DFT results

In2PbK2O6 (C2/m, no. 12), temperature: 900, bands: hse06, doping: 19 by r2SCAN's bands fitted to HSE06's (with spin-orbit coupling) → HSE06+SOC band gap of the bands used (negative for band overlap) 3.11 eV
As4S4 (I-42m, no. 121), temperature: 600, bands: hse06, doping: 21 by r2SCAN's bands fitted to HSE06's (with spin-orbit coupling) → HSE06+SOC band gap of the bands used (negative for band overlap) 2.17 eV